{"compound": "Sc2GeSe", "space_group": "R-3m", "system": "+3.38% shear strain between [0001] and [1-100]", "method": "SevenNet-l3i5 (machine-learned potential)", "min. optical phonon freq. at Γ (imag. as negative) [cm⁻¹]": 103.3}
{"compound": "LaSc₂Cu", "space_group": "P4mm", "method": "SevenNet-l3i5 (machine-learned potential)", "min. optical phonon freq. at Γ (imag. as negative) [cm⁻¹]": 59.80}
{"compound": "Sr₂IrRuFe₂Sn₄", "space_group": "C222", "system": "in the Sr₂IrRuFe₂Ge₄ lattice", "method": "DFT-r2SCAN", "remark": "doubtful", "min. optical phonon freq. at Γ (imag. as negative) [cm⁻¹]": -60.16}
{"compound": "Zr2Nb2CoIrSi4", "space_group": "C222", "method": "MACE-MPA-0 (machine-learned potential)", "min. optical phonon freq. at Γ (imag. as negative) [cm⁻¹]": 51.93}
{"compound": "Y₂Hf₂O₇", "space_group": "C2/m", "method": "DFT-HSE06", "min. optical phonon freq. at Γ (imag. as negative) [cm⁻¹]": 72.22}
{"compound": "Pb₄SbBiO", "space_group": "I4mm", "method": "SevenNet-0 (machine-learned potential)", "remark": "doubtful: it relaxed to a cell whose proportions differ from the given one's by over 8%", "min. optical phonon freq. at Γ (imag. as negative) [cm⁻¹]": -36.27}
{"compound": "Na2Al2SSe3", "space_group": "C2", "system": "on the lattice of Ag2Al2SSe3", "method": "DFT-PBEsol", "min. optical phonon freq. at Γ (imag. as negative) [cm⁻¹]": 11.57, "average high-frequency dielectric constant": 4.689, "polarization-averaged long-wavelength refractive index": 2.165}
{"compound": "ordered Mg₀.₅Zn₀.₅Se₀.₂₅Te₀.₇₅", "space_group": "P4̄m2", "method": "PET-OMat-S (machine-learned potential)", "min. optical phonon freq. at Γ (imag. as negative) [cm⁻¹]": 42.73}
{"compound": "CaRu3B2", "space_group": "P6/mmm", "method": "SevenNet-l3i5 (machine-learned potential)", "min. optical phonon freq. at Γ (imag. as negative) [cm⁻¹]": 103.5}
{"compound": "Pt₅In", "space_group": "P6̄2m", "system": "+1.6% biaxial strain parallel to (0001), zero out-of-plane strain", "method": "DFT-PBEsol", "min. optical phonon freq. at Γ (imag. as negative) [cm⁻¹]": 59.36}
{"compound": "BaRhIrSn₂", "space_group": "I4̄m2", "method": "DFT-HSE06", "min. optical phonon freq. at Γ (imag. as negative) [cm⁻¹]": 87.68}
{"compound": "Fe₂Pd₃Zn", "space_group": "P4/mmm", "method": "DFT-HSE06", "remark": "doubtful: the run may have ended in a false, metastable or unconverged electronic or spin state", "min. optical phonon freq. at Γ (imag. as negative) [cm⁻¹]": -192.0}